DFT results

| Formula | Symmetry | System | Functional | Remark | Result |
|---|---|---|---|---|---|
| LiHC2O2 | P21/c | - | r2SCAN+rVV10 | - | K_0 22 GPa |
| MgCo2SbO6 | R3 | temperature: 300 K | r2SCAN+U | - | cubic-to-harmonic force ratio in percent at classical thermal displacements 14; four-phonon percentage of the total scattering rate of heat-carrying phonons 3; coherence contribution to lattice thermal conductivity in percent 1 |
| gallium(II) sulfide | R3m | - | r2SCAN+rVV10 | - | Ga 4s orbital occupancy per atom 1.0; VBM-referenced center of mass of the occupied Ga 4s partial DOS -6.97 eV; Ga 4p orbital occupancy per atom 1.8; S 3p orbital occupancy per atom 4.5; VBM-referenced center of mass of the occupied S 3p partial DOS -3.45 eV |
| CmI3 | R-3 | - | r2SCAN+rVV10 | - | absolute local spin moment on curium including SOC 6.66 μB |
| C15H10ClNOS2 | P-1 | - | HSE06 | - | calculated energy band gap 3.39 eV |
| ScMg2Ir | Cmcm | - | r2SCAN | - | real relative permittivity (n² − k²) at 633 nm -1.6; imaginary part of the relative permittivity at 633 nm 13 |
| rubidium disulfide | P-62m | hole transport | HSE06 with spin–orbit coupling | - | 900 K Seebeck coefficient when doped to 1e+18 carriers per cubic centimeter 851 μV K⁻¹; 900 K Seebeck coefficient when doped to 1e+19 carriers per cubic centimeter 653 μV K⁻¹; 900 K Seebeck coefficient when doped to 1e+20 carriers per cubic centimeter 455 μV K⁻¹; 900 K Seebeck coefficient when doped to 1e+21 carriers per cubic centimeter 257 μV K⁻¹ |
| Li2MgGeO4 | Pmn21 | at 300 K | r2SCAN | - | lattice thermal conductivity 19 W/(m·K); k_L (no isotope scattering) 20 W/(m·K); lattice contribution to the thermal conductivity with 100 nm grains 11 W/(m·K); phonon thermal diffusivity D_ph 6.9 mm²/s; isochoric heat capacity Cv 2.72 MJ/(m³ K); heat-capacity-weighted mean anharmonic linewidth relative to frequency (%) 0.84 |
| NaSb3O4Br2 | Amm2 | - | r2SCAN | - | volume per atom 18.2 Å3/atom |
| BiSb3Te6 | R3m | temperature: 300 K | r2SCAN+rVV10 | - | cubic-to-harmonic force ratio in percent at classical thermal displacements 21; four-phonon percentage of the total scattering rate of heat-carrying phonons 9; coherence contribution to lattice thermal conductivity in percent 16 |
| Hf5OsSb2 | I4/mcm | - | r2SCAN | - | E_form -0.56 eV per atom |
| (101) Ta4GeSi surface | P4/mcc | d_slab = 5.9 Å | r2SCAN | - | WF 3.93 eV |
| Ni2RhSb | C2/m | - | r2SCAN | - | Sb 5p orbital occupancy per atom 3.4; occupied Sb 5p band centre relative to E_F -5.25 eV |
| SiGe(110)/GaP(110) heterostructure | - | - | HSE06 | not checked against measurements | ΔE_v (SiGe relative to GaP) 0.90 eV |
| BaPtRuO6 | P312 | temperature: 600 K | r2SCAN | - | cubic-to-harmonic force ratio in percent at classical thermal displacements 23; four-phonon percentage of the total scattering rate of heat-carrying phonons 14; coherence contribution to lattice thermal conductivity in percent 12 |
| Pb3SrTa2O9 | P-3m1 | - | HSE06 | doubtful: two programs disagree under PBEsol | mean first-shell distance at the Pb site 2.828 angstrom |
| InGa3AsSb3 | Cm | at p = 1.5 GPa | r2SCAN | - | min. optical phonon freq. at Γ (imag. as negative) 41.36 cm^-1 |
| CuRhAsO6 | P-31c | temperature: 600 K | r2SCAN | - | lattice thermal conductivity κ_L in the a direction 4.5 W/(m·K); κ_L along b 4.5 W/(m·K); κ_lat (c axis) 2.8 W/(m·K) |
| chalcopyrite cadmium tin phosphide | - | Co-for-Cd substitution (CoCd), 1 of 8 replaced | HSE06 | - | unit-cell edge length a 5.894 angstrom; unit-cell parameter c 11.54 angstrom; average bond length at the dopant site (4 nearest neighbors) 2.410 angstrom; lattice volume change on a per-atom basis -1.685 % |
| barium dititanate | C2/m | - | r2SCAN | - | bulk modulus 133 GPa |
| Fr2MgZnI6 | P-3m1 | - | OFR2 | - | reciprocal of the direction-averaged inverse hole effective mass 0.963 mₑ |
| PdGaAl | F-43m | - | r2SCAN | - | R(450 nm) 33 %; R(550 nm) 78 %; R(633 nm) 90 %; R(650 nm) 91 % |
| half-Heusler LuNiBi | F-43m | - | HSE06 with spin–orbit coupling | - | intrinsic carrier density at 300 K 4.4e+18 per cm³; intrinsic carrier density at 600 K 2.4e+19 per cm³; intrinsic carrier density at 900 K 5.5e+19 per cm³ |
| C6H5Ag2ClO5S | P21/c | - | HSE06 | - | calculated energy band gap 3.60 eV |
| Zr3Al3C | Fd-3m | - | r2SCAN | - | DOS at E_F 0.76 per eV per atom |
| Ti3SnC | Pm-3m | - | r2SCAN | - | net magnetic moment μ 0.00 Bohr magnetons per atom |
| LaFeGe3 | I4mm | - | r2SCAN | - | √⟨u²⟩ per Cartesian component for La at 0 K 0.036 angstrom; √⟨u²⟩ per Cartesian component for Fe at 0 K 0.040 angstrom; √⟨u²⟩ per Cartesian component for Ge at 0 K 0.043 angstrom |
| BaTcH9 | P63/mmc | - | r2SCAN | - | effective mass of electrons in the (001) plane 2.2 mₑ; effective mass of electrons along the crystallographic c axis 0.70 mₑ |
| Sr3Ir2Sb4 | C2/m | - | r2SCAN+rVV10 | - | R(450 nm) 42 %; R(550 nm) 46 %; R(633 nm) 48 %; R(650 nm) 47 % |
| HfRuSi | P-62m | - | r2SCAN | - | ε″ (interband, 3 eV) 19; ε″ (interband, 5 eV) 9.4 |
| CoSr2I6 | C2/m | - | rVV10 | - | min. optical phonon freq. at Γ (imag. as negative) 28.06 cm^-1 |
| iron(II) oxide | C2/c | - | HSE06 | - | calculated minimum direct band gap 2.26 eV |